V3CrC (C2/m) by r²SCAN → logarithmic derivative of the magnetic moment with respect to volume 10.8, modulus of hydrostatic compression 180 GPa
TaMnSi2 (Immm) by r²SCAN → logarithmic derivative of the magnetic moment with respect to volume 3.45, modulus of hydrostatic compression 194 GPa
Mn4Se5S (C2/m) by r²SCAN → logarithmic derivative of the magnetic moment with respect to volume 0.29, modulus of hydrostatic compression 46.9 GPa
Ti3Fe2Ni (P4/mmm) by r²SCAN → logarithmic derivative of the magnetic moment with respect to volume 3.70, modulus of hydrostatic compression 146 GPa
Ir2CoSc3 (P-3m1) by r²SCAN → logarithmic derivative of the magnetic moment with respect to volume 1.39, modulus of hydrostatic compression 150 GPa
PbCu4As3O12 (P-1) by r²SCAN → logarithmic derivative of the magnetic moment with respect to volume 0.13, modulus of hydrostatic compression 76.0 GPa
InMgF6 (Fm-3m) by r²SCAN → logarithmic derivative of the magnetic moment with respect to volume 0.04, modulus of hydrostatic compression 72.4 GPa
Ga8Co4Sc (I4/mmm) by r²SCAN → logarithmic derivative of the magnetic moment with respect to volume 7.49, modulus of hydrostatic compression 125 GPa
FeCo2 (C2/m) by r²SCAN → logarithmic derivative of the magnetic moment with respect to volume 0.40, modulus of hydrostatic compression 201 GPa
langbeinite K2Ni2S3O12 by r2SCAN+U → logarithmic derivative of the magnetic moment with respect to volume -0.02, modulus of hydrostatic compression 67.0 GPa
Lu2Co7 (R-3m) by r²SCAN → logarithmic derivative of the magnetic moment with respect to volume 0.81, modulus of hydrostatic compression 139 GPa
Al9Fe2La (I4_1/amd) by r²SCAN → logarithmic derivative of the magnetic moment with respect to volume 5.38, modulus of hydrostatic compression 86.5 GPa
SnFeRh2 (I4/mmm) by r²SCAN → logarithmic derivative of the magnetic moment with respect to volume 0.28, modulus of hydrostatic compression 200 GPa
Ti4VGa5 (P4/mmm) by r²SCAN → logarithmic derivative of the magnetic moment with respect to volume 4.63, modulus of hydrostatic compression 121 GPa
CoBe (Pm-3m) by r²SCAN → logarithmic derivative of the magnetic moment with respect to volume 3.47, modulus of hydrostatic compression 208 GPa
RhGaCuO4 (P4_122) by r²SCAN → logarithmic derivative of the magnetic moment with respect to volume -0.01, modulus of hydrostatic compression 171 GPa